First-principles data

crystal, symmetry, theory, number of electrons outside the atoms per formula unit
orthorhombic Y6O, Pnma, r2SCAN, 0.17